Ni7Co2La3 (No. 166) by DFT (r2SCAN) => net spin moment 0.00 μB per atom
ilmenite-type SnTiO3 (No. 148) by r²SCAN+rVV10 => vibrational free energy at 50 K 63 meV/atom, vibrational free energy at 100 K 62 meV/atom, vibrational free energy at 200 K 51 meV/atom, vibrational free energy at 298 K 34 meV/atom, vibrational free energy at 600 K -57 meV/atom, vibrational free energy at 1000 K -234 meV/atom
SiPO5H (No. 15) by DFT (r2SCAN) => electron effective mass 0.49 m_e
In3AgBa3 (No. 12) by DFT (r2SCAN) => E_f -0.47 eV atom⁻¹
Ga2AuAgBa (No. 44) by DFT (r2SCAN) => G 20.9 GPa, elastic modulus 56.3 GPa, Poisson's ratio σ 0.35, density 8.32 g/cm3, bulk modulus of elasticity 62.2 GPa, universal anisotropy index A^U 0.92
Zn5AgY6 (No. 65) by DFT (r2SCAN) => CIE 1976 lightness 74, a* (CIELAB colour) 1, color parameter b* 1, chroma (C*_ab) 2
Zn2Au5Cu5 (No. 12) by DFT (r2SCAN) => nearest-neighbour Cu–Cu distance 2.56 Å, Cu–Zn nearest-neighbor distance 2.63 Å, Cu–Au nearest-neighbor distance 2.66 Å, Au–Zn nearest-neighbor distance 2.68 Å
AlTa4C2 (No. 63), Al 2p3/2 core level by hybrid DFT (HSE06) => core-level binding energy referenced to the Fermi level 71.74 eV
Al2Li2SeS3 (No. 5) by optB88-vdW => mean atomic volume 20.7 Å³ per atom
Sc4RuIr2Sn (R-3m), 99Ru Mössbauer spectrum by DFT (r2SCAN) => δ(Ru) relative to metallic Ru -0.22 mm/s, Ru quadrupole coupling constant 0.20 mm/s, principal component of the electric field gradient at the ruthenium site 2.61 ×10²¹ V/m², η of the EFG at Ru 0.00
ZnPd2Mg4 (No. 123) by DFT (r2SCAN) => bulk modulus 72 GPa
9R copper(01-12), terminated by a half-occupied layer of Cu, with Cu and Cu beneath by DFT (r2SCAN) => mean in-plane tensile surface stress 1.4 N/m
Co5TaTi4 (No. 123) by DFT (r2SCAN) => average QTAIM charge of Ti 1.33 e, average QTAIM charge of Ta 0.81 e, average QTAIM charge of Co -1.22 e
AuAg5Pd6 (No. 65) by DFT (r2SCAN) => E_f -0.07 eV atom⁻¹
rhombohedral alite (tricalcium silicate), As-for-Si substitution, position 3a, x/a = 0, y/b = 0, z/c = 0.44 by r²SCAN with HSE06 band edges (remark: further charges may be stable; The perfect crystal gains by a distortion that a defect or a carrier set off in another calculation, so it is probably unstable at 0 K, and these numbers are for the undistorted form) => transition level ε(+/−) measured from the VBM 3.00 eV, transition level ε(+/−) measured down from the CBM 1.82 eV
K2PtCl4 (P4/mmm) by r²SCAN+rVV10 => magnitude of C_Q(Cl) 37.9 MHz, highest zero-field quadrupole resonance frequency of the Cl nuclei 19.0 MHz